Computed values

1. TaNb6Ru in I4/mmm: DFT (r2SCAN) bulk modulus 196 GPa
2. Sc2InC MAX phase, spin-orbit: if heavy: DFT (r2SCAN) phonon-limited resistivity at 300 K along the best direction in r2SCAN, with any correction for spin-orbit coupling 12.69 μΩ cm, ratio of the highest to the lowest resistivity by direction in r2SCAN, with any correction for spin-orbit coupling 57.18, phonon-limited resistivity at 77 K by Ziman's formula in r2SCAN, with any correction for spin-orbit coupling 3.67 μΩ cm, rise of the phonon-limited resistivity with temperature at 300 K in r2SCAN, with any correction for spin-orbit coupling 0.355 % per K, Drude lifetime of the electrons at 300 K in r2SCAN, with any correction for spin-orbit coupling 16.1 fs, plasma energy in r2SCAN, with any correction for spin-orbit coupling 4.02 eV
3. InAlP2S8 in P222: r2SCAN+rVV10 energy above hull 67 meV/atom, cohesive energy 3.70 eV/atom, density 2.35 g/cm³
4. C6H5O2N in P-1: r2SCAN+rVV10 nearest neighbours (C–H) 1.08 Å, nearest neighbours (H–O) 1.08 Å, nearest neighbours (C–O) 1.22 Å, nearest neighbours (C–N) 1.34 Å, nearest neighbours (C–C) 1.38 Å
5. ordered Cs0.5Rb0.5S in Pmc21: DFT (PBEsol) mean electron mass 0.97 electron masses
6. CaP3 in C2/m: r2SCAN shifted to the HSE06 gap computed onset above band gap 0.30 eV, onset of direct absorption at 10 per μm 2.26 eV, direct absorption at 589 nm 8.6 per μm, efficiency of an ideal solar cell 0.5 μm thick by direct absorption 15.4 %
7. CrIrTe in Cmcm, at 2 GPa: r2SCAN+D3(BJ) longest distance from Cr to its first shell of neighbours 2.752 Å, change in volume -3.668 %
8. MoRh2Al8 in Immm: DFT (r2SCAN) colour CIELAB (L*) 72, colour CIELAB (a*) 0.00, colour CIELAB (b*) -1, colour CIELAB (C*) 1
9. I4/mmm ZrH2(101) on I41/amd HfSiO4(100): r2SCAN+rVV10 shortest distance across 2.10 Å, interface dipole -0.25 eV
10. YZn3 in Cmcm: DFT (r2SCAN) plasma frequency 4.76 eV, rms Fermi velocity 6.03 ×10⁵ m/s, resistivity times mean free path 14.0 ×10⁻¹⁶ Ω m², lowest plasma frequency 3.84 eV, highest plasma frequency 5.68 eV, resistivity times mean free path along best axis 10.1 ×10⁻¹⁶ Ω m²
11. Sc2Ni3P4 in P-4m2: DFT (r2SCAN) colour CIELAB (L*) 75, colour CIELAB (a*) -1, colour CIELAB (b*) 2, colour CIELAB (C*) 2
12. Ni3Pd2In8 in Cmmm: DFT (r2SCAN) absorption of a small sphere in water (400 to 700 nm) 17 μm²/μm³, absorption of a small sphere in water (700 to 1350 nm) 5.8 μm²/μm³
13. CsOsTeO6 in Imma: DFT (r2SCAN) sizes of spin moments (with spin-orbit coupling, Os) 1.07 μB
14. Sc3Mg2 in P4/mmm: DFT (r2SCAN) shear modulus 27.6 GPa, Young's modulus 70.5 GPa, Poisson ratio 0.28, density 2.57 g/cm³, hydrostatic bulk modulus 52.9 GPa, universal anisotropy index 6.8
15. LaPdAg in Pmma: DFT (r2SCAN) electrons per atom (filled shells, La 5d) 2.0, band centre from the Fermi level (filled shells, La 5d) -2.39 eV, electrons per atom (filled shells, La 4f) 0.2, band centre from the Fermi level (filled shells, La 4f) -2.24 eV, electrons per atom (filled shells, Pd 4d) 9.3, band centre from the Fermi level (filled shells, Pd 4d) -3.11 eV
16. Cu3Ag in P21/m: DFT (r2SCAN) mean interband ε2 from 800 to 2500 nm 13
17. MgCdPu2O8 in Cmmm: r2SCAN shifted to the HSE06 gap refractive index at 589 nm (along a) 2.42, refractive index at 589 nm (along b) 2.06, refractive index at 589 nm (along c) 4.09
18. NaGe2N3 in Cmc21, at 300 kelvin: DFT (r2SCAN) lattice thermal conductivity 30 W/(m K), isotopically pure lattice thermal conductivity 31 W/(m K), lattice thermal conductivity in 100 nm grains 13 W/(m K), lattice thermal diffusivity 12 mm²/s, isochoric heat capacity 2.43 MJ/(m³ K), heat capacity weighted anharmonic linewidth percent of frequency 0.72
19. YPt2Au in I4/mmm: DFT (r2SCAN) electrons per atom (filled shells, Y 4d) 2.2, band centre from the Fermi level (filled shells, Y 4d) -3.30 eV, electrons per atom (filled shells, Pt 5d) 9.1, band centre from the Fermi level (filled shells, Pt 5d) -2.77 eV, electrons per atom (filled shells, Au 5d) 9.6, band centre from the Fermi level (filled shells, Au 5d) -4.73 eV
20. NiPt2 in I41/amd: DFT (r2SCAN) sizes of spin moments (with spin-orbit coupling, Ni) 0.95 μB, net spin moment (with spin-orbit coupling) 1.43 μB per formula unit
21. PdAu6In in P-6m2: DFT (r2SCAN) volume 17.6 Å³ per atom
22. WSe2 in P-6m2: r2SCAN+SOC (remark: The undoped crystal's own electrons and holes change the coefficient by 10 μV/K or more up to 10¹⁸ per cm³ at 900 K, and the second set's often at heavier doping and lower temperature too. Those values hang on the gap, and on giving electrons and holes the same relaxation time. r2SCAN usually makes a gap too narrow. HSE06 gives these bands a gap of 1.46 eV) undoped conductivity over relaxation time (600 K) 0.00015 ×10¹⁸ per Ω m s, undoped conductivity over relaxation time (900 K) 0.011 ×10¹⁸ per Ω m s
23. Pd5AgP in P4/mmm: DFT (r2SCAN) energy of formation -0.33 eV per atom
24. C4H6K2MoO11 in P21: r2SCAN+U+rVV10 nearest neighbours (H–O) 0.97 Å, nearest neighbours (H–C) 1.09 Å, nearest neighbours (C–O) 1.22 Å, nearest neighbours (O–O) 1.46 Å, nearest neighbours (Mo–O) 1.70 Å, nearest neighbours (K–O) 2.65 Å